{"compound": "LuNi2Si3", "space_group": "I4/mmm", "method": "r2SCAN meta-GGA", "ρ_calc [g/cm^3]": 7.18, "crystal binding energy relative to isolated atoms [eV per atom]": 5.30, "electronic density of states at the Fermi level N(EF) [per eV per atom]": 0.396}
{"compound": "GaV2O4", "space_group": "I4_1/amd", "method": "r2SCAN+U", "maximum on-site magnetic moment [μB]": 1.83, "magnitude of the spin polarization at the Fermi level [%]": 0.0}
{"compound": "YNiGe2", "space_group": "Cmcm", "method": "r2SCAN meta-GGA", "formation enthalpy [eV per atom]": -0.74}
{"compound": "YSeS", "space_group": "P4/nmm", "method": "DFT (PBEsol)", "cell volume per atom [Å³/atom]": 20.5}
{"compound": "RbSnTeCl", "space_group": "Pmn2_1", "method": "HSE06 hybrid DFT", "formation enthalpy [eV per atom]": -1.15}
{"compound": "SrZn2", "space_group": "Imma", "method": "DFT (PBE)", "net spin moment [μB/atom]": 0.00}
{"compound": "CdAlCl4", "space_group": "P-1", "method": "HSE06 hybrid DFT", "theoretical energy band gap [eV]": 3.85}
{"compound": "TlBe2F5", "space_group": "P4_132", "method": "r2SCAN meta-GGA", "net spin moment [μB/atom]": 0.00}
{"compound": "Ta2HSe4", "space_group": "R3m", "method": "DFT (PBE)", "theoretical energy band gap [eV]": 0.00}
{"compound": "Cs3BiSe3", "space_group": "P2_13", "method": "HSEsol", "theoretical energy band gap [eV]": 2.84}
{"compound": "CuAuI4", "space_group": "P42/mcm", "method": "HSE06 hybrid DFT", "cell volume per atom [Å³/atom]": 57.3}
{"compound": "Zn4SeS3", "space_group": "P-43m", "method": "DFT (PBE)", "cell volume per atom [Å³/atom]": 20.9}